Calculated properties

| compound | space group | theory | result |
|---|---|---|---|
| trigonal AlIn₃Sr₂ | P3m1 | r2SCAN meta-GGA | unscreened free-carrier plasma energy ħω_p 1.52 eV; unscreened plasma energy (minimum over polarisation directions) 1.08 eV; lowest plasmon frequency 11.12 eV; negative of the ratio of the real to the imaginary part of the permittivity at 633 nm 0.26; solar absorptivity of the opaque material 40 %; luminous transmittance of a 10 nm thick film 15 % |
| hexagonal Co₃HfSi₂ | P6/mmm | r2SCAN meta-GGA | unscreened free-carrier plasma energy ħω_p 4.95 eV; unscreened plasma energy (minimum over polarisation directions) 2.88 eV; lowest plasmon frequency 20.88 eV; solar absorptivity of the opaque material 43 %; luminous transmittance of a 10 nm thick film 26 %; hyperbolic bandwidth 0.25 eV |
| monoclinic Ga₃La₂Ni | Cm | r2SCAN meta-GGA | unscreened free-carrier plasma energy ħω_p 2.95 eV; unscreened plasma energy (minimum over polarisation directions) 2.79 eV; lowest plasmon frequency 13.12 eV; solar absorptivity of the opaque material 44 %; luminous transmittance of a 10 nm thick film 20 %; hyperbolic bandwidth 0.00 eV |
| hexagonal Al₂Pt₃Sr | P6/mmm | r2SCAN meta-GGA | unscreened free-carrier plasma energy ħω_p 5.75 eV; unscreened plasma energy (minimum over polarisation directions) 3.41 eV; lowest plasmon frequency 14.47 eV; negative of the ratio of the real to the imaginary part of the permittivity at 633 nm 0.94; solar absorptivity of the opaque material 30 % |
| orthorhombic B₂Ni₄Ta | Cmmm | r2SCAN meta-GGA | unscreened free-carrier plasma energy ħω_p 5.07 eV; unscreened plasma energy (minimum over polarisation directions) 4.98 eV; lowest plasmon frequency 20.21 eV; negative of the ratio of the real to the imaginary part of the permittivity at 633 nm 0.38; solar absorptivity of the opaque material 33 %; luminous transmittance of a 10 nm thick film 21 % |
| rhombohedral Ca₃GePt₈ | R3m | r2SCAN meta-GGA | unscreened free-carrier plasma energy ħω_p 3.66 eV; unscreened plasma energy (minimum over polarisation directions) 3.55 eV; negative of the ratio of the real to the imaginary part of the permittivity at 633 nm 0.00; solar absorptivity of the opaque material 41 %; luminous transmittance of a 10 nm thick film 21 %; hyperbolic bandwidth 0.00 eV |
| BaCuGaGe2 | I-4m2 | r2SCAN meta-GGA | unscreened free-carrier plasma energy ħω_p 3.11 eV; unscreened plasma energy (minimum over polarisation directions) 2.68 eV; lowest plasmon frequency 12.96 eV; solar absorptivity of the opaque material 44 %; luminous transmittance of a 10 nm thick film 19 %; hyperbolic bandwidth 0.00 eV |
| orthorhombic Mo₆TaV | Cmmm | r2SCAN meta-GGA | unscreened free-carrier plasma energy ħω_p 7.05 eV; unscreened plasma energy (minimum over polarisation directions) 6.82 eV; lowest plasmon frequency 11.09 eV; negative of the ratio of the real to the imaginary part of the permittivity at 633 nm 0.10; solar absorptivity of the opaque material 34 %; luminous transmittance of a 10 nm thick film 15 % |
| tetragonal AuPd₈ | I4/mmm | r2SCAN meta-GGA | unscreened free-carrier plasma energy ħω_p 5.99 eV; lowest plasmon frequency 23.16 eV; negative of the ratio of the real to the imaginary part of the permittivity at 633 nm 0.82; solar absorptivity of the opaque material 26 %; luminous transmittance of a 10 nm thick film 23 %; hyperbolic bandwidth 0.00 eV |
| tetragonal AsMgZr | P4/nmm | r2SCAN meta-GGA | unscreened free-carrier plasma energy ħω_p 4.91 eV; unscreened plasma energy (minimum over polarisation directions) 4.04 eV; lowest plasmon frequency 16.95 eV; solar absorptivity of the opaque material 50 %; luminous transmittance of a 10 nm thick film 31 %; hyperbolic bandwidth 0.00 eV |
| orthorhombic CaCuSn₂ | Cmcm | r2SCAN meta-GGA | unscreened free-carrier plasma energy ħω_p 4.65 eV; unscreened plasma energy (minimum over polarisation directions) 4.25 eV; lowest plasmon frequency 12.87 eV; solar absorptivity of the opaque material 41 %; luminous transmittance of a 10 nm thick film 23 %; hyperbolic bandwidth 0.00 eV |
| Sr3Sn4Sb | I4/mcm | r2SCAN meta-GGA | unscreened free-carrier plasma energy ħω_p 2.07 eV; unscreened plasma energy (minimum over polarisation directions) 1.86 eV; lowest plasmon frequency 12.35 eV; negative of the ratio of the real to the imaginary part of the permittivity at 633 nm 0.03; solar absorptivity of the opaque material 48 %; luminous transmittance of a 10 nm thick film 26 % |
| tetragonal Ca₂GaPt₃Si₄ | P4̄m2 | r2SCAN meta-GGA | unscreened free-carrier plasma energy ħω_p 5.27 eV; unscreened plasma energy (minimum over polarisation directions) 3.81 eV; lowest plasmon frequency 16.94 eV; negative of the ratio of the real to the imaginary part of the permittivity at 633 nm 0.56; solar absorptivity of the opaque material 39 %; luminous transmittance of a 10 nm thick film 39 % |
| Ta2VW3 | P4/mmm | r2SCAN meta-GGA | unscreened free-carrier plasma energy ħω_p 7.35 eV; unscreened plasma energy (minimum over polarisation directions) 6.74 eV; lowest plasmon frequency 15.10 eV; negative of the ratio of the real to the imaginary part of the permittivity at 633 nm 0.09; solar absorptivity of the opaque material 35 %; luminous transmittance of a 10 nm thick film 22 % |
| Pd3PtIn4 | R-3m | r2SCAN meta-GGA | unscreened free-carrier plasma energy ħω_p 7.48 eV; unscreened plasma energy (minimum over polarisation directions) 7.20 eV; lowest plasmon frequency 11.55 eV; negative of the ratio of the real to the imaginary part of the permittivity at 633 nm 0.47; solar absorptivity of the opaque material 30 %; luminous transmittance of a 10 nm thick film 43 % |
| tetragonal AuGe₄Pd₃Y₂ | P4̄m2 | r2SCAN meta-GGA | unscreened free-carrier plasma energy ħω_p 5.21 eV; unscreened plasma energy (minimum over polarisation directions) 4.74 eV; lowest plasmon frequency 14.82 eV; negative of the ratio of the real to the imaginary part of the permittivity at 633 nm 0.41; solar absorptivity of the opaque material 40 %; luminous transmittance of a 10 nm thick film 38 % |